Computed values

crystal, symmetry, functional, remark, Os-site bond length averaged over the 12 nearest neighbours [Å]
Mn4OsGa, C2/m, GGA-PBEsol, doubtful, 2.567